DFT results

| Compound | Space group | Case | Method | Remark | Result |
|---|---|---|---|---|---|
| orthorhombic K₂LiAlP₂ | #72 | Ba-for-K substitution | r²SCAN with HSE06 band edges | further charges may be stable | ε(+/0) − Ev 2.32 eV; Ec − ε(+/0) 0.33 eV |
| monoclinic copper metaborate | #15 | - | HSE | not the ground state | magnetization M 0.14 μB/atom |
| monoclinic Cu₂RhBr₆ | #12 | - | r²SCAN+U+rVV10 | - | mean Bader charge on copper atoms 0.69 e; mean Bader charge on rhodium atoms 0.70 e; mean Bader charge on bromine atoms -0.35 e |
| tetragonal LaGdO₂I₂ | #99 | - | r²SCAN+rVV10 | - | energy offset ΔE to the next same-spin valence band 0.00 eV |